Computed values

crystal	space group	case	theory	cleavage energy [J/m^2]
ZrBaTe₆	Amm2, #38	isolated sheet, 2L	PBE+D3(BJ)	0.6
Bi₄Sb₂STe₈	C2/m, #12	isolated sheet, 1 ML	r2SCAN+rVV10	0.3
AgNO₂	Imm2, #44	isolated sheet, 2L	PBE+D3(BJ)	0.3
BiSbSe₂Te	R3m, #160	isolated sheet, 2L	r2SCAN+D3(BJ)	0.3